DFT results

DD-RSH-CAM predicts that C6H6Cl6FeO9Ru2 in P-1 has a max. atomic spin moment m_s of 3.673 Bohr magnetons.

DFT-PBEsol gives Mg2ZnCoF8 in P-1 (+1.12% shear strain between [100] and [001]) a max. atomic spin moment m_s of 2.548 Bohr magnetons, an E_strain of 0.330 meV atom⁻¹ and a shear stress of 0.838 GPa.

DFT-HSE06 gives MnTlOSe in P4/nmm a max. atomic spin moment m_s of 4.292 Bohr magnetons.

DFT-r2SCAN predicts that a neutral v(Ac) center in a sheet of Ac₂SiBr₂ (supercell of 35 atoms) has a max. atomic spin moment m_s of 0.307 Bohr magnetons.